Computed values

orthorhombic SrCaSn [Pnma] was studied in a learned potential, quasi-harmonic to first order, at constant pressure, on a structure that the potential relaxed and DFT didn't, where its constant-pressure heat capacity at room temperature from a machine-learning potential equals 74.1 J/(mol K).

Within a learned potential, quasi-harmonic to first order, at constant pressure, on a structure that the potential relaxed and DFT didn't, Ba4SrRh6Sb6 [Im-3m] is found to have a constant-pressure heat capacity at room temperature from a machine-learning potential of 418 J/(mol K).